Calculated properties

When C5H12O4 in I-4 (at 8 GPa) is calculated with HSE06+D3, the ΔV/V_0 is -17.36 %.
We ran HSE06+D3 on bromoform (CHBr3) in P63 (at 3 GPa) and found that its ΔV/V_0 is -22.72 %.
When Si9C7 in R3m (at 0.5 GPa) is calculated with r2SCAN+rVV10, the ΔV/V_0 is -0.448 %.
When rhombohedral Cd4Zn3S6Se in R3m (at 3 GPa) is calculated with HSE06, the ΔV/V_0 is -4.309 %.